Simulation summary

* Tl2SrCeS4 (P2/m): r2SCAN+rVV10 electron effective mass along [010] 6.1 m0, effective electron mass m*_e (∥ [101]) 15 m0
* Cs2OsH7 (C2/c): DFT (r2SCAN) conduction-band effective mass at 13° from the a axis 9.0 m0, electron effective mass m_e* at 13° from the (001) normal 21 m0, electron effective mass along [010] 44 m0
* As1 O5 Pu1 Tl1 (C2/c, #15): DFT (r2SCAN) effective mass of electrons along the crystallographic c axis 1.5 m0
* Br1 F4 Pb2 Tl1 (P4/mmm, #123): DFT (r2SCAN) m_e* in the ab plane 0.37 m0, effective mass of electrons along the crystallographic c axis 0.88 m0
* F5 Fr1 Pb2 (I4/mmm, #139): r2SCAN+rVV10 m_e* in the ab plane 0.33 m0, effective mass of electrons along the crystallographic c axis 0.89 m0
* C22H20N6NiS4 (P-1): r2SCAN+rVV10 electron effective mass m* along a direction tilted 15° from the reciprocal axis b* 2.8 m0, conduction-band effective mass at 19° from the a axis 6.4 m0, electron effective mass m_e* at 10° from the (001) normal 36 m0
* SrCrSi4O10 (P4/ncc): r2SCAN+U m_e* in the ab plane 0.68 m0, effective mass of electrons along the crystallographic c axis 0.64 m0
* Ca1 Cl1 Li1 O1 (P63mc, #186): DFT (r2SCAN) m_e* in the ab plane 0.50 m0, effective mass of electrons along the crystallographic c axis 0.44 m0
* SrCa7Mn5Ti3O24 (Cm): r2SCAN+U effective mass of electrons along the crystallographic c axis 0.31 m0, electron effective mass along [010] 1.8 m0, conduction-band effective mass along a 1.8 m0
* CsTl2PbBr5 (Immm): r2SCAN+rVV10 conduction-band effective mass along a 0.14 m0, electron effective mass along [010] 0.94 m0, effective mass of electrons along the crystallographic c axis 1.5 m0
* Bi1 O7 Sm3 (Cmcm, #63): DFT (r2SCAN) electron effective mass along [010] 0.67 m0, conduction-band effective mass along a 0.69 m0, effective mass of electrons along the crystallographic c axis 0.78 m0
* K4CdAsP (R3m): r2SCAN+rVV10 m_e* in the ab plane 0.31 m0, effective mass of electrons along the crystallographic c axis 0.24 m0
* As1 Rb2 Sb1 Sn2 (P3m1, #156): r2SCAN+rVV10 m_e* in the ab plane 0.19 m0, effective mass of electrons along the crystallographic c axis 0.36 m0
* Li4 Pu3 S8 Y1 (R-3m, #166): DFT (r2SCAN) m_e* in the ab plane 4.4 m0, effective mass of electrons along the crystallographic c axis 22 m0
* Bi1 La1 Na2 Se4 (P2/m, #10): r2SCAN+rVV10 electron effective mass along [010] 0.18 m0, conduction-band effective mass along a 0.45 m0, out-of-plane (⊥ ab) electron effective mass m* 0.93 m0
* O6 Pb2 Pt1 (Pnnm, #58): DFT (r2SCAN) conduction-band effective mass along a 0.41 m0, effective mass of electrons along the crystallographic c axis 0.69 m0, electron effective mass along [010] 0.85 m0